Calculated properties

## ZnBeTe2 (#156)
r²SCAN+rVV10 results
bulk modulus: 56 GPa

## Zr3AlC2 MAX phase
OFR2 results
density of states within about 0.4 eV of the Fermi level: 0.296 states/eV per atom

## CsNiI3 (#194), absolute temperature 300 K
r²SCAN+U+rVV10 results
median speed (heat carriers along the best direction): 1.4 km/s
median lifetime (heat carriers along the best direction): 3.2 ps

## Rb5SbO5 (#15)
r2SCAN results
volume: 21.1 Å³ per atom

## wurtzite CdS
SCAN0 results
calculated band gap: 3.02 eV
measured: band gap = 2.4 eV (greenockite)

## Ti3TeO8 (#1)
r2SCAN results
electron Frohlich coupling: 4.77
electron polaron binding: 434 meV
hole Frohlich coupling: 5.41
mean longitudinal polar phonon: 85 meV

## rock-salt PbSe, -1.2% equibiaxial strain in (110)
vdW-DF2 results
remark: without LO-TO splitting
top optical phonon: 29 cm⁻¹
measured: unstrained PbSe (Fm-3m): zone-centre TO phonon = 44 cm⁻¹ (300 K)

## Rb2LiInBi2 (#72)
r²SCAN+rVV10 results
quadrupole coupling size (Li): 0.050 MHz
highest NQR line (Li): 0.027 MHz
field gradient Vzz (In): 3.28 ×10²¹ V/m²
field gradient's asymmetry (In): 0.00
quadrupole coupling size (In): 61.3 MHz
highest NQR line (In): 10.2 MHz

## ScHfRuCu (P4mm)
r2SCAN results
states at Fermi level with spin-orbit coupling: 0.54 per eV per atom
cohesive energy with spin-orbit coupling: 5.50 eV/atom

## FeCo5Ga4 (P4/mmm), -0.8% biaxial strain in the (100) plane
SevenNet-0 (machine-learned potential) results
volume: 11.9 Å³ per atom

## Cu2PbS3 (#9)
PBEsol results
density of states within about 0.4 eV of the Fermi level: 0.568 states/eV per atom

## YIr2GaSi (#129), substitutional Lu impurity at the Y site, site fraction 1/8
BEEF-vdW results
remark: doubtful: it includes the strain energy of another functional's geometry
substitution energy: 0.19 eV

## Sr3Pt2O6 (C2/c), at 300 K
r2SCAN results
cubic forces at classical thermal displacements percent of harmonic: 15
four phonon percent of heat carrying phonons scattering: 5
tunnelling percent of conductivity: 7

## FrFe2Cl8 (#12)
r²SCAN+U+rVV10 results
mean Bader basin volume (Fr): 41.7 Å³
mean Bader basin volume (Fe): 10.8 Å³
mean Bader basin volume (Cl): 32.8 Å³

## ScGeO (#129)
r2SCAN results
reflectance (450 nm): 60 %
reflectance (550 nm): 59 %
reflectance (633 nm): 56 %
reflectance (650 nm): 54 %

## Sr2CaSe3 (#164)
MACE-MPA-0 (machine-learned potential) results
elastic constant C44: 34.23 GPa
Poisson's ratio (Hill average): 0.231
longitudinal speed of sound in a polycrystal: 4.461 km/s
transverse speed of sound in a polycrystal: 2.640 km/s
elastic Debye temperature: 281.2 K